Calculated properties

| Formula | Space group | Theory | E_f [eV/atom] |
|---|---|---|---|
| CuAu3Li16 | I4/m | GGA-PBEsol | -0.22 |